Task: estimate the DFT-PBEsol result for MoW2 (I4/mmm) (on the lattice of NbW2).
Answer: density of states within about 0.2 eV of the Fermi level 0.531 states/eV per atom, mean Fermi velocity 6.991 10⁵ m/s, Drude plasma energy (mean over directions) 7.508 eV, Drude plasma energy (in the basal plane) 7.523 eV, Drude plasma energy (along c) 7.478 eV and resistivity times mean free path, ρλ (mean over directions) 7.738 10⁻¹⁶ Ω m²